Simulation summary

crystal	symmetry	observed	theory	vibrational entropy (50 K) [J/(mol K)]	vibrational entropy (100 K) [J/(mol K)]	vibrational entropy (200 K) [J/(mol K)]	vibrational entropy (298 K) [J/(mol K)]	vibrational entropy (600 K) [J/(mol K)]	vibrational entropy (1000 K) [J/(mol K)]
SmSI	R-3m, no. 166	-	r2SCAN+rVV10	21.6	51.0	93.0	120.6	171.6	209.4
Cu₂InF₆	Pnnm, no. 58	-	DFT-r2SCAN	28.8	84.6	185.4	260.1	406.8	519.3
AgGaTe2	R3m	AgGaTe2 (I-42d): standard entropy 186.8 J/(mol K) (298 K, EMF)	r2SCAN+rVV10	42.8	88.4	148.8	186.8	255.6	306.4
HoPS	Pnma, no. 62	-	DFT-r2SCAN	7.2	25.5	60.3	86.1	135.6	173.1
Sr₂ScGaS₅	Cmc2₁, no. 36	-	DFT-r2SCAN	25.2	86.4	196.2	275.4	424.8	538.2
MgMn2O4	I41/amd	-	r2SCAN+U	3.5	20.3	67.9	113.4	217.0	301.7
Ca₃SiO₅ (tricalcium silicate)	P6₃mc, no. 186	Ca3SiO5 (phase not stated): standard entropy 168.6 J/(mol K) (single crystal, 298 K)	DFT-r2SCAN	7.2	35.1	105.3	165.6	297.9	405.9
L10 MnGa	P4/mmm	-	DFT-r2SCAN	4.2	19.0	45.6	63.8	97.6	122.8